First-principles data

| Compound | Space group | Method | Result |
|---|---|---|---|
| Fe2CrAl | P4/mmm | DFT-r2SCAN | cell volume per atom 12.0 A^3/atom |
| Ga7ZnCa2 | P-4m2, no. 115 | DFT-r2SCAN | principal EFG component V_zz at the Ca site 0.95 ×10²¹ V/m²; Ca quadrupolar asymmetry parameter η_Q 0.50; magnitude of C_Q(Ca) 0.934 MHz; highest NQR transition frequency for Ca 0.195 MHz; principal EFG component V_zz at the Zn site -4.11 ×10²¹ V/m²; Zn quadrupolar asymmetry parameter η_Q 0.00 |